[r²SCAN] Sc2ZrS3 (P6_3/mmc, #194): Sc 3d PDOS at EF (states/eV/Sc atom) = 0.76, Zr 4d PDOS at EF (states/eV/Zr atom) = 0.47, S 3p PDOS at EF (states/eV/S atom) = 0.041
[HISS] copper indium ditelluride (Pmn2_1, #31): calculated direct band gap = 0.757 eV; vs lab value: CuInTe2 (I-42d): band gap = 0.96 eV
[r²SCAN with HSE06 band edges] Pt3Sb on amorphous SiO2 (remark: a learned potential made the glass; doubtful): p-type barrier height = 4.478 eV
[r²SCAN+U] Ca2YbCu2O4Cl2 (I4/mmm, #139): Ca 3d PDOS at EF (states/eV/Ca atom) = 0.013, Yb 5d PDOS at EF (states/eV/Yb atom) = 0.005, Yb 4f PDOS at EF (states/eV/Yb atom) = 4.86, Cu 3d PDOS at EF (states/eV/Cu atom) = 0.22, O 2p PDOS at EF (states/eV/O atom) = 0.10, Cl 3p PDOS at EF (states/eV/Cl atom) = 0.003